Cu₅Pt₆Hf (Cmmm, orthorhombic) was studied in r2SCAN meta-GGA, where its interband ε2 (0.5 eV) equals 75, its interband ε2 (0.75 eV) equals 44, its interband ε2 (1 eV) equals 37, its interband ε2 (1.25 eV) equals 28, its interband ε2 (1.5 eV) equals 25 and its interband ε2 (2 eV) equals 18.
Within r2SCAN meta-GGA, Al₁₁IrSr (C2/m, monoclinic) is found to have an interband ε2 (0.5 eV) of 128, an interband ε2 (0.75 eV) of 88, an interband ε2 (1 eV) of 65, an interband ε2 (1.25 eV) of 49, an interband ε2 (1.5 eV) of 41 and an interband ε2 (2 eV) of 30.
Nb₄BaO₅F (P4/mmm, tetragonal) was studied in r2SCAN meta-GGA, where its interband ε2 (0.5 eV) equals 0.79, its interband ε2 (0.75 eV) equals 6.5, its interband ε2 (1 eV) equals 16, its interband ε2 (1.25 eV) equals 20, its interband ε2 (1.5 eV) equals 11 and its interband ε2 (2 eV) equals 8.6.
Within r2SCAN meta-GGA, Ga₂Ni₇Ge₂ (P6̄m2, hexagonal) is found to have an interband ε2 (0.5 eV) of 62, an interband ε2 (0.75 eV) of 51, an interband ε2 (1 eV) of 33, an interband ε2 (1.25 eV) of 29, an interband ε2 (1.5 eV) of 21 and an interband ε2 (2 eV) of 12.
Within r2SCAN meta-GGA, Pt₃IrSr₂Si₄ (P4̄m2, tetragonal) is found to have an interband ε2 (3 eV) of 7.5 and an interband ε2 (5 eV) of 6.1.
Hf6C2ON3 (C2/m) was studied in r2SCAN meta-GGA, where its interband ε2 (3 eV) equals 2.5 and its interband ε2 (5 eV) equals 4.5.
LiLa2Pt4Si3 (P-4m2) was studied in r2SCAN meta-GGA, where its interband ε2 (3 eV) equals 9.3 and its interband ε2 (5 eV) equals 8.5.
Within r2SCAN meta-GGA, InAu₄Ag₃ (I4/mmm, tetragonal) is found to have an interband ε2 (0.5 eV) of 100, an interband ε2 (0.75 eV) of 62, an interband ε2 (1 eV) of 21, an interband ε2 (1.25 eV) of 11, an interband ε2 (1.5 eV) of 6.4 and an interband ε2 (2 eV) of 5.8.
Within r2SCAN meta-GGA, weberite-type Ag₂Te₂O₇ is found to have an interband ε2 (0.5 eV) of 6.7, an interband ε2 (0.75 eV) of 4.3, an interband ε2 (1 eV) of 3.3, an interband ε2 (1.25 eV) of 2.6, an interband ε2 (1.5 eV) of 1.9 and an interband ε2 (2 eV) of 1.4.
ordered Mg₀.₅Zn₀.₅Pt (I4/mmm, tetragonal) was studied in r2SCAN meta-GGA, where its interband ε2 (0.5 eV) equals 27, its interband ε2 (0.75 eV) equals 12, its interband ε2 (1 eV) equals 10, its interband ε2 (1.25 eV) equals 13, its interband ε2 (1.5 eV) equals 17 and its interband ε2 (2 eV) equals 15.
MgYbGe (Pnma, orthorhombic) was studied in r2SCAN meta-GGA, where its interband ε2 (3 eV) equals 17 and its interband ε2 (5 eV) equals 7.3.
Within r2SCAN meta-GGA, Ni₅Co₄ (I4/mmm, tetragonal) is found to have an interband ε2 (3 eV) of 14 and an interband ε2 (5 eV) of 4.0.